{"formula": "Co2Ni4AlGe5", "sg": "I4/mmm", "xc": "PET-OMat-S (machine-learned potential)", "shear modulus (Hill average) [GPa]": 15.85, "Young's modulus (Hill average) [GPa]": 45.74, "elastic constant C11 [GPa]": 160.4, "elastic constant C12 [GPa]": 117.5, "elastic constant C13 [GPa]": 122.2, "elastic constant C33 [GPa]": 154.4}
{"formula": "P1 Sc2 Te1", "sg": "R-3m", "xc": "r2SCAN", "unscreened plasma energy of free electrons [eV]": 3.72, "least unscreened plasma energy over polarisations [eV]": 2.17, "lowest plasmon [eV]": 17.25, "interband onset [eV]": 0.35, "sunlight absorbed by an opaque piece [%]": 61, "daylight through a 10 nm film [%]": 44}
{"formula": "Cs2HgNpCl6", "sg": "Pmmn", "xc": "r2SCAN+rVV10", "sizes of spin moments (with spin-orbit coupling, Np) [μB]": 2.72, "net spin moment (with spin-orbit coupling) [μB per formula unit]": 2.87}
{"formula": "F2 Fr5 Nb1 O4", "sg": "Amm2", "xc": "r2SCAN+rVV10", "nearest neighbours (Nb–O) [Å]": 1.86, "nearest neighbours (Fr–F) [Å]": 2.96, "nearest neighbours (Fr–O) [Å]": 2.96}
{"formula": "Na3Co(CO3)(PO4)", "sg": "P21/m", "xc": "r2SCAN+U", "bulk modulus [GPa]": 71}
{"formula": "Ba4 Hg3 Tl1", "sg": "I4/mmm", "xc": "r2SCAN", "states at the Fermi level [per eV per atom]": 0.70}
{"formula": "scheelite thorium germanate", "case": "hole carriers", "xc": "r2SCAN + spin-orbit coupling", "Seebeck coefficient at 600 K (doping 1e+18 per cm³) [μV/K]": 840, "Seebeck coefficient at 600 K (doping 1e+19 per cm³) [μV/K]": 642, "Seebeck coefficient at 600 K (doping 1e+20 per cm³) [μV/K]": 443, "Seebeck coefficient at 600 K (doping 1e+21 per cm³) [μV/K]": 247}
{"formula": "film of CdS(110) (F-43m) on SrO2(001) (I4/mmm)", "xc": "r2SCAN+rVV10", "work of separation [J/m²]": 0.364, "shortest distance across [Å]": 2.63, "interface dipole [eV]": 0.762}
{"formula": "Bi6 La1 O20 P4", "sg": "P-1", "xc": "r2SCAN", "elastic constant (C24) [GPa]": -10.9, "elastic constant (C25) [GPa]": 6.5, "elastic constant (C26) [GPa]": -1.8, "elastic constant (C34) [GPa]": -7.2, "elastic constant (C35) [GPa]": 0.1, "elastic constant (C36) [GPa]": 1.9}
{"formula": "Cl2 I2 K2 Mg1", "sg": "I4/mmm", "case": "external pressure of 1.5 GPa", "xc": "MACE-MPA-0 (machine-learned potential)", "volume [Å³/atom]": 31.1}
{"formula": "Hf1 Na2 Ni1 O4", "sg": "P2/m", "xc": "r2SCAN+U", "hole mass (along b) [m_e]": 0.80}
{"formula": "Cu2 Sn2 Sr1(100) surface", "sg": "C2/m", "case": "terminated by half a plane of Sr over Sn", "xc": "r2SCAN", "outer atoms move out from slab middle (Sr) [Å]": -0.38}
{"formula": "Ba1 Bi5", "sg": "C2/m", "xc": "PBEsol", "calculated band gap [eV]": 0.00}
{"formula": "Ir1 Rh1 Ta1 V1", "sg": "I-4m2", "xc": "r2SCAN", "reflectance (450 nm) [%]": 60, "reflectance (550 nm) [%]": 56, "reflectance (633 nm) [%]": 55, "reflectance (650 nm) [%]": 56}
{"formula": "η-Ti3N2", "sg": "R-3m", "case": "external pressure of 15 GPa", "xc": "r2SCAN", "volume [Å³/atom]": 10.5}
{"formula": "ZnCoO(PO4)", "sg": "P-1", "xc": "r2SCAN+U", "elastic constant (C24) [GPa]": 1.2, "elastic constant (C25) [GPa]": 5.0, "elastic constant (C26) [GPa]": -13.9, "elastic constant (C34) [GPa]": -10.2, "elastic constant (C35) [GPa]": -21.9, "elastic constant (C36) [GPa]": -21.8}